1. GaH2P3O10 (P21/c): r2SCAN with spin–orbit coupling valence spin splitting 0.00 meV, valence spin splitting coefficient α 0.00 eV Å, conduction spin splitting 0.00 meV, conduction spin splitting coefficient α 0.00 eV Å
2. ordered Sc₀.₂₅In₀.₅Ga₀.₂₅N (Pmm2, no. 25): r2SCAN+D3(BJ)-ATM formation energy -0.55 eV per atom
3. Nb4GeC2As (P-6m2): r²SCAN states at the Fermi level per eV per atom of its element (Nb 4d) 0.49, states at the Fermi level per eV per atom of its element (Ge 4s) 0.027, states at the Fermi level per eV per atom of its element (Ge 4p) 0.28, states at the Fermi level per eV per atom of its element (C 2p) 0.10, states at the Fermi level per eV per atom of its element (As 4s) 0.016, states at the Fermi level per eV per atom of its element (As 4p) 0.15
4. LaSc₃Au₂ (Pmc2₁, no. 26): r²SCAN resistivity times mean free path along worst axis 46.0 ×10⁻¹⁶ Ω m²
5. GeTe(100) [Fm3̄m] with a Ca₂Si(100) [Pnma] overlayer: r2SCAN+rVV10 with HSE06 band edges valence offset (film less substrate) -0.10 eV, conduction offset (film less substrate) 0.30 eV
6. BaRhCu₂ (R3m, no. 160), (112̄0)-oriented surface, d_slab = 6.4 Å: HSE (remark: doubtful: it includes the strain energy of another functional's geometry) surface energy 0.85 J/m²
7. NiRh₄Zn₂Ge (P4/mmm, no. 123): r²SCAN field gradient Vzz (Ge) 0.35 ×10²¹ V/m², field gradient's asymmetry (Ge) 0.00, quadrupole coupling size (Ge) 1.66 MHz, highest NQR line (Ge) 0.277 MHz
8. Ta₂Mo₃S₁₀, two-dimensional structure: HISS+SOC computed widest gap near the Fermi level 1.274 eV, computed gap between filled and empty levels 0.000 eV